Simulation summary

Calculations on zinc tungstate (#13) with r²SCAN yield a dimensionless Fröhlich hole–LO-phonon coupling strength of 3.0 and an electron Fröhlich coupling constant of 2.6.